First-principles data

HSE06 + spin-orbit coupling run on junction between InₓAl₁₋ₓP (x = 0.8125) and InP grown on In₀.₈₁₂₅Al₀.₁₈₇₅P(001) finished: conduction band offset E_c(InP) − E_c(In₀.₈₁₂₅Al₀.₁₈₇₅P) = -0.257 eV, valence band offset E_v(In₀.₈₁₂₅Al₀.₁₈₇₅P) − E_v(InP) = -0.160 eV, theoretical band gap E_g of In₀.₈₁₂₅Al₀.₁₈₇₅P = 1.822 eV, theoretical band gap E_g of InP = 1.405 eV
HSE06 + spin-orbit coupling run on junction between ZnSe₁₋ₓTeₓ (x = 0.375) and Zn₀.₄₃₇₅Cd₀.₁₈₇₅Mg₀.₃₇₅Se₀.₇₅Te₀.₂₅ grown on InP(001) finished: conduction band offset E_c(Zn₀.₄₃₇₅Cd₀.₁₈₇₅Mg₀.₃₇₅Se₀.₇₅Te₀.₂₅) − E_c(ZnSe₀.₆₂₅Te₀.₃₇₅) = -0.117 eV, valence band offset E_v(ZnSe₀.₆₂₅Te₀.₃₇₅) − E_v(Zn₀.₄₃₇₅Cd₀.₁₈₇₅Mg₀.₃₇₅Se₀.₇₅Te₀.₂₅) = 0.367 eV, theoretical band gap E_g of ZnSe₀.₆₂₅Te₀.₃₇₅ = 1.838 eV, theoretical band gap E_g of Zn₀.₄₃₇₅Cd₀.₁₈₇₅Mg₀.₃₇₅Se₀.₇₅Te₀.₂₅ = 2.088 eV
HSE06 + spin-orbit coupling run on junction between Ge and Al₀.₃₇₅Ga₀.₆₂₅P₀.₉₃₇₅Sb₀.₀₆₂₅ grown on ZnS₀.₃₇₅Se₀.₆₂₅(110) (remark: this method failed a lab check: barrier for electrons) finished: conduction band offset E_c(Al₀.₃₇₅Ga₀.₆₂₅P₀.₉₃₇₅Sb₀.₀₆₂₅) − E_c(Ge) = 0.192 eV
HSE06 + spin-orbit coupling run on junction between InAs and AlAs₁₋ₓSbₓ (x = 0.75) grown on GaSb(110) finished: conduction band offset E_c(AlAs₀.₂₅Sb₀.₇₅) − E_c(InAs) = 1.325 eV, valence band offset E_v(InAs) − E_v(AlAs₀.₂₅Sb₀.₇₅) = -0.116 eV, theoretical band gap E_g of InAs = 0.253 eV, theoretical band gap E_g of AlAs₀.₂₅Sb₀.₇₅ = 1.462 eV
HSE06 + spin-orbit coupling run on Al0.125Ga0.875Sb/In0.4375Al0.5625As on AlAs0.5Sb0.5(110) finished: conduction band offset E_c(In₀.₄₃₇₅Al₀.₅₆₂₅As) − E_c(Al₀.₁₂₅Ga₀.₈₇₅Sb) = -0.199 eV, valence band offset E_v(Al₀.₁₂₅Ga₀.₈₇₅Sb) − E_v(In₀.₄₃₇₅Al₀.₅₆₂₅As) = 1.10 eV, theoretical band gap E_g of Al₀.₁₂₅Ga₀.₈₇₅Sb = 0.509 eV, theoretical band gap E_g of In₀.₄₃₇₅Al₀.₅₆₂₅As = 1.41 eV
HSE06 + spin-orbit coupling run on junction between AlAs₁₋ₓPₓ (x = 0.8125) and AlAs₁₋ₓPₓ (x = 0.5) grown on AlAs₀.₁₈₇₅P₀.₈₁₂₅(001) finished: conduction band offset E_c(AlAs₀.₅P₀.₅) − E_c(AlAs₀.₁₈₇₅P₀.₈₁₂₅) = 0.0444 eV, valence band offset E_v(AlAs₀.₁₈₇₅P₀.₈₁₂₅) − E_v(AlAs₀.₅P₀.₅) = -0.226 eV, theoretical band gap E_g of AlAs₀.₁₈₇₅P₀.₈₁₂₅ = 2.15 eV, theoretical band gap E_g of AlAs₀.₅P₀.₅ = 1.96 eV
a dielectric-dependent hybrid + spin-orbit coupling run on junction between BaₓSr₁₋ₓHfO₃ (x = 0.5) and LaₓBi₁₋ₓScO₃ (x = 0.5) grown on Ba₀.₅Sr₀.₅HfO₃(001) (remark: this method failed a lab check: barrier for electrons) finished: conduction band offset E_c(La₀.₅Bi₀.₅ScO₃) − E_c(Ba₀.₅Sr₀.₅HfO₃) = -0.907 eV
a dielectric-dependent hybrid + spin-orbit coupling run on junction between β-(AlₓGa₁₋ₓ)₂O₃ (x = 0.625) and β-AlGaO₃ grown on β-AlGaO₃(001) finished: conduction band offset E_c(β-AlGaO₃) − E_c(β-Al₁.₂₅Ga₀.₇₅O₃) = -0.213 eV, theoretical band gap E_g of β-Al₁.₂₅Ga₀.₇₅O₃ = 6.644 eV, theoretical band gap E_g of β-AlGaO₃ = 6.349 eV
a dielectric-dependent hybrid + spin-orbit coupling run on junction between NaSbO₃ and PbSnₓTi₁₋ₓO₃ (x = 0.25) grown on SrTiO₃(001) (remark: this method failed a lab check: barrier for electrons) finished: conduction band offset E_c(PbSn₀.₂₅Ti₀.₇₅O₃) − E_c(NaSbO₃) = 1.11 eV
HSE06 + spin-orbit coupling run on junction between InAs and InAs₁₋ₓPₓ (x = 0.375) grown on InP(001) finished: conduction band offset E_c(InAs₀.₆₂₅P₀.₃₇₅) − E_c(InAs) = 0.181 eV, valence band offset E_v(InAs) − E_v(InAs₀.₆₂₅P₀.₃₇₅) = 0.197 eV, theoretical band gap E_g of InAs = 0.319 eV, theoretical band gap E_g of InAs₀.₆₂₅P₀.₃₇₅ = 0.697 eV
a dielectric-dependent hybrid + spin-orbit coupling run on junction between KNbO₃ and Ba₀.₅Pb₀.₅Hf₀.₇₅Ti₀.₂₅O₃ grown on KNbO₃(001) (remark: this method failed a lab check: barrier for electrons) finished: conduction band offset E_c(Ba₀.₅Pb₀.₅Hf₀.₇₅Ti₀.₂₅O₃) − E_c(KNbO₃) = 1.427 eV
HSE06 + spin-orbit coupling run on junction between Zn₀.₅Cd₀.₅S₀.₈₇₅Se₀.₁₂₅ and ZnSe grown on ZnSe(001) finished: conduction band offset E_c(ZnSe) − E_c(Zn₀.₅Cd₀.₅S₀.₈₇₅Se₀.₁₂₅) = 0.417 eV, valence band offset E_v(Zn₀.₅Cd₀.₅S₀.₈₇₅Se₀.₁₂₅) − E_v(ZnSe) = -0.535 eV, theoretical band gap E_g of Zn₀.₅Cd₀.₅S₀.₈₇₅Se₀.₁₂₅ = 2.44 eV, theoretical band gap E_g of ZnSe = 2.32 eV
a dielectric-dependent hybrid + spin-orbit coupling run on junction between LaScO₃ and BaₓSr₁₋ₓHfO₃ (x = 0.5) grown on LaInO₃(001) (remark: this method failed a lab check: barrier for electrons) finished: conduction band offset E_c(Ba₀.₅Sr₀.₅HfO₃) − E_c(LaScO₃) = -0.489 eV
HSE06 + spin-orbit coupling run on junction between InAs and InₓGa₁₋ₓSb (x = 0.25) grown on InAs(001) finished: conduction band offset E_c(In₀.₂₅Ga₀.₇₅Sb) − E_c(InAs) = 0.801 eV, valence band offset E_v(InAs) − E_v(In₀.₂₅Ga₀.₇₅Sb) = -0.690 eV, theoretical band gap E_g of InAs = 0.300 eV, theoretical band gap E_g of In₀.₂₅Ga₀.₇₅Sb = 0.411 eV